First-principles data

1. V2Ni10AsP (I4/mmm): MACE-MPA-0 (machine-learned potential) unit cell volume 335.1 Å³, number of atoms in the cell 28
2. orthorhombic Mo1 O9 W2 (Cmmm, No. 65): PBEsol unit cell volume 360.5 Å³, number of formula units Z 2, volume per atom 15.02 Å³
3. BeZn3TeS3 (R3m): PET-MAD-S 1.6 (machine-learned potential) volume of the conventional unit cell (hexagonal axes) 485.5 Å³, number of atoms in the cell 24
4. HfTiInN (P-3m1): r2SCAN unit cell volume (8 atoms) 124.7 Å³
5. monoclinic O8 Si1 Sn3 (C2/m, No. 12): CHGNet 0.3.0 (machine-learned potential) unit cell volume 271.8 Å³, number of formula units Z 2
6. trigonal Pb2 Se2 Sn1 Te1 (P-3m1, No. 164): HISS conventional cell volume 180.4 Å³, number of atoms in the cell 6, volume per atom 30.06 Å³
7. ilmenite-type LiNbO3 (R-3): HSE06 unit cell volume (hexagonal axes, 30 atoms) 334.5 Å³, volume per atom 11.15 Å³
8. SrSnNCl (R3m): PBEsol unit cell volume (hexagonal axes, Z = 3) 264.9 Å³
9. tetragonal Cu4 Ti3 (I4/mmm, No. 139): PBEsol cell volume (14 atoms) 188.5 Å³, volume per atom 13.47 Å³
10. tetragonal Mg1 Na2 Pd2 (I4/mmm, No. 139): r2SCAN volume of the conventional unit cell (10 atoms) 202.2 Å³
11. tetragonal Ni2 Si2 Ta1 (I4/mmm, No. 139): AM05 unit cell volume (Z = 2) 125.3 Å³
12. K2PdBr2F2 (Cm): r2SCAN volume of the conventional unit cell (14 atoms) 348.9 Å³, volume per atom 24.92 Å³
13. monoclinic BaSe$_{2}$ (barium diselenide) (C2/c, No. 15): PET-OMAD-S+D3(BJ) (machine-learned potential) volume of the conventional unit cell (Z = 4) 356.6 Å³
14. rutile GeO2 (P42/mnm): revTPSS cell volume (6 atoms) 56.06 Å³
15. hexagonal Na1 P1 Sn1 (P6$_{3}$mc, No. 186): PBE cell volume V (6 atoms) 156.6 Å³
16. orthorhombic Ni2 Rh1 Sb3 Y3 (Imm2, No. 44): r2SCAN unit-cell volume 393.7 Å³, number of atoms in the cell 18, volume per atom 21.87 Å³
17. BaAg2Pb (R-3m): PBE unit-cell volume (hexagonal axes, Z = 3) 368.2 Å³
18. Li2CaPbBr6 (R3): PBEsol unit cell volume (hexagonal axes) 833.9 Å³, number of formula units Z 3, volume per atom 27.80 Å³
19. tetragonal Al2 Cu1 La1 Zn1 (I-4m2, No. 119): r2SCAN unit cell volume 195.3 Å³, number of formula units Z 2
20. trigonal Al2 Mg1 (P-3m1, No. 164): PBEsol cell volume (3 atoms) 54.27 Å³, volume per atom 18.09 Å³
21. anatase-type tin dioxide: LDA unit cell volume (12 atoms) 159.5 Å³
22. Ca2HfGeO6 (I4/m): PBEsol unit cell volume 232.4 Å³, number of atoms in the cell 20
23. orthorhombic K2 Li2 Te4 Zr1 (C222, No. 21): r2SCAN cell volume 628.5 Å³, number of formula units Z 2
24. orthorhombic Ba3 Ge1 Pd3 (Cmcm, No. 63): r2SCAN unit cell volume 771.4 Å³, number of atoms in the cell 28
25. trigonal Cu$_{3}$PO$_{4}$ (copper(I) phosphate) (P-3m1, No. 164): r²SCAN+D3(BJ) unit-cell volume (Z = 2) 176.7 Å³
26. HfTiMoPd (P4mm): PBEsol cell volume V 65.87 Å³, number of atoms in the cell 4, volume per atom 16.47 Å³
27. monoclinic Au1 Bi1 K1 Rb1 (P2$_{1}$/m, No. 11): PET-OMAD-S (machine-learned potential) cell volume 288.5 Å³, number of formula units Z 2
28. monoclinic Se6 Sn2 Zr1 (C2/m, No. 12): r²SCAN+rVV10 volume of the conventional unit cell (18 atoms) 474.9 Å³
29. Na26Li2Mg24RhBi25 (P4): r²SCAN+rVV10 volume of the conventional unit cell (Z = 1) 2182 Å³
30. hexagonal Ga3 Sc5 (P6$_{3}$/mcm, No. 193): SCAN unit cell volume (Z = 2) 332.3 Å³
31. monoclinic Ba1 N2 Sr4 Te2 (C2/m, No. 12): r2SCAN unit cell volume (Z = 2) 571.1 Å³
32. CsCu3TiSe4 (P21/m): r2SCAN unit-cell volume 449.8 Å³, number of formula units Z 2